Simulation summary

r²SCAN gives AgH6Rb2Rh in P-3m1 a cell volume V (Z = 1) of 163.6 Å³ and a volume per atom of 16.36 Å³. r2SCAN+rVV10 gives Ca4BiI5 in C2/m a cell volume V (20 atoms) of 767.0 Å³. GGA-PBEsol predicts that BeSb2Si in Amm2 has a volume of the unit cell (Z = 8) of 776.6 Å³. r2SCANh gives Al31BC16S8Se8 in P1 a unit cell volume of 1000 Å³ and a number of atoms in the cell of 64. r²SCAN predicts that Nb7W in I4/mmm has a volume of the unit cell (Z = 2) of 282.9 Å³. r2SCAN+rVV10 gives GeHg2Te4 in I-4 a cell volume V of 455.8 Å³ and a number of formula units Z of 2. WC predicts that Ru has a unit cell volume (2 atoms) of 26.96 Å³. PET-MAD-S 1.6 (machine-learned potential) predicts that MoRu2Ti in P4/mmm has a volume of the conventional unit cell of 58.41 Å³, a number of formula units Z of 1 and a volume per atom of 14.60 Å³.